First-principles data

## ordered Ge$_{0.5}$Sn$_{0.5}$NbC in I$\bar{4}$m2, tetragonal
PET-MAD-S 1.6 (machine-learned potential) results
remark: doubtful: it relaxed to a cell whose proportions differ from the given one's by over 8%
volume: 17.9 A^3/atom

## TaWB in P4/mbm, tetragonal
PBEsol results
formation energy from the elements: -0.48 eV/atom

## Ba$_{3}$Ca$_{4}$Sn$_{4}$ in Immm, orthorhombic
HSE06 results
calculated smallest direct gap: 0.47 eV
calculated fundamental gap including spin–orbit effects: 0.33 eV
calculated direct gap E$_{g}$,dir with spin-orbit coupling included: 0.42 eV

## Li3NpV2S6 in C2/m
r²SCAN shifted to the HSE06 gap results
zero-frequency electronic refractive index: 2.83
electronic part of the relative permittivity (ε$_{el}$): 8.00
index of refraction at 589 nm: 2.53
long-wavelength refractive-index anisotropy: 0.713
birefringence Δn at 589 nm: 1.129
E$_{onset}$ (direct absorption, α = 1/μm): 1.41 eV